Calculated properties

formula & space group & functional & result \\
\hline
trigonal Cl6FeKRh & P312 & r2SCAN+U+rVV10 & saturation magnetisation μ_0M_s 0.20 T \\
orthorhombic CuNi14Si & Amm2 & r2SCAN & saturation magnetisation μ_0M_s 0.59 T; spin polarization at E_F -69 % \\
orthorhombic Ce2Co3Ge5 & Ibam & r2SCAN & saturation magnetisation μ_0M_s 0.007 T; spin polarization at E_F 54 % \\